Computed values

When Lu3Tl (P63/mmc, No. 194) is calculated with r²SCAN, the density is 11.44 g/cm³, the energy above competing phases is 55 meV/atom, the cohesive energy is 3.95 eV/atom and the states at Fermi level is 0.76 per eV per atom.

When amorphous In68Ga25Al7 oxide is calculated with r2SCAN+rVV10 (remark: a learned potential made the glass), the density is 6.265 g/cm³, the Young's modulus is 105.953 GPa, the mean coordination of the cations is 5.296, the mean bond length is 2.078 Å and the formation energy is -1.938 eV/atom.